Calculated properties

DFT-PBEsol run on orthorhombic SrZn2O3 (space group Cmmm) finished: conventional cell volume (12 atoms) = 164.9 Å³
DFT-r2SCAN run on trigonal TiVC (space group P3m1) finished: conventional cell volume (3 atoms) = 35.52 Å³, volume per atom = 11.84 Å³
r²SCAN+rVV10 run on monoclinic SbP5O15 (space group P21/m) finished: conventional cell volume (42 atoms) = 541.0 Å³
DFT-PBE run on orthorhombic FeVO4 (space group Cmcm) (remark: not the ground state) finished: conventional cell volume (24 atoms) = 296.3 Å³
PBE+D3(BJ) run on rhombohedral LiInF4 (space group R-3m) finished: conventional cell volume (hexagonal axes, 18 atoms) = 212.3 Å³
MACE-MPA-0 (machine-learned potential) run on zircon-type YAsO4 (space group I41/amd) finished: conventional cell volume (24 atoms) = 329.3 Å³, volume per atom = 13.72 Å³
AM05 run on orthorhombic LiNi3Cu3Ga (space group Amm2) finished: conventional cell volume = 178.7 Å³, number of atoms in the cell = 16, volume per atom = 11.17 Å³
r²SCANh run on triclinic Sr15In16GeO40 (space group P1) finished: conventional cell volume = 1120 Å³, number of formula units Z = 1
r²SCAN+rVV10 run on monoclinic MnPd3Te8 (space group C2/m) finished: conventional cell volume (Z = 2) = 598.6 Å³
r²SCAN+U run on cubic TiV4O12 (space group P213) finished: conventional cell volume (68 atoms) = 1070 Å³
DFT-r2SCAN run on Li6Pt2O7 (space group P-1) finished: conventional cell volume = 144.9 Å³, number of atoms in the cell = 15
DFT-PBEsol run on monoclinic Cu2ZnSiO4 (space group C2/m) finished: conventional cell volume (Z = 2) = 165.2 Å³, volume per atom = 10.33 Å³
DFT-r2SCAN run on hexagonal AlNb2N3 (space group P63/mmc) finished: conventional cell volume (12 atoms) = 119.2 Å³
PET-MAD-S 1.6 (machine-learned potential) run on Sc3CuZn3Si2 (space group P-62m) finished: conventional cell volume = 145.6 Å³, number of atoms in the cell = 9
DFT-r2SCAN run on LiNiGe (space group F-43m) finished: conventional cell volume (12 atoms) = 170.9 Å³
PET-MAD-S 1.6 (machine-learned potential) run on monoclinic Cs2SrSn2Se4 (space group C2/m) finished: conventional cell volume (18 atoms) = 638.2 Å³, volume per atom = 35.46 Å³
TM run on GaAl6BN8 (space group P-4m2) finished: conventional cell volume (16 atoms) = 158.5 Å³, volume per atom = 9.905 Å³
DFT-PBEsol run on trigonal Mg6S2Se3Te (space group P3m1) finished: conventional cell volume (Z = 1) = 311.4 Å³
N12 run on tetragonal Hf2Sn2SeS (space group P4mm) finished: conventional cell volume = 120.5 Å³, number of formula units Z = 1
DFT (LDA) run on monoclinic Ge4SSe3 (space group Pm) finished: conventional cell volume (8 atoms) = 168.3 Å³
DFT-PBEsol run on trigonal SnPbS2 (space group P-3m1) finished: conventional cell volume (Z = 1) = 99.93 Å³, volume per atom = 24.98 Å³
DFT-r2SCAN run on cubic Sr24MnHf3O32 (space group Pm-3m) finished: conventional cell volume (Z = 1) = 1029 Å³
DFT-r2SCAN run on corundum-type Rh2O3 finished: conventional cell volume (hexagonal axes) = 317.4 Å³, number of atoms in the cell = 30
DFT (LDA) run on stannite-type Cu2ZnGeS4 finished: conventional cell volume (16 atoms) = 282.8 Å³, volume per atom = 17.67 Å³
DFT-PBE run on tetragonal La2CoZn8 (space group P4/mmm) finished: conventional cell volume = 226.1 Å³, number of atoms in the cell = 11
DFT-r2SCAN run on Cs2SnBrCl3I2 (space group Fmm2) finished: conventional cell volume = 1361 Å³, number of formula units Z = 4
DFT-PBE run on rhombohedral ScY2AlO6 (space group R3) finished: conventional cell volume (hexagonal axes, 30 atoms) = 371.4 Å³
DFT-PBEsol run on monoclinic CoPd5C2 (space group C2) finished: conventional cell volume = 195.2 Å³, number of formula units Z = 2, volume per atom = 12.20 Å³
DFT-r2SCAN run on tetragonal Pb4CI4 (space group I4/mmm) finished: conventional cell volume = 576.4 Å³, number of atoms in the cell = 18, volume per atom = 32.02 Å³
DFT-PBEsol run on SrPdRuGe2 (space group I-4m2) finished: conventional cell volume = 188.4 Å³, number of atoms in the cell = 10
DFT-PBEsol run on trigonal PbHgSSe (space group P3m1) finished: conventional cell volume = 386.6 Å³, number of atoms in the cell = 12
DFT-r2SCAN run on PbZrO2Se (space group P4/mmm) finished: conventional cell volume = 94.83 Å³, number of formula units Z = 1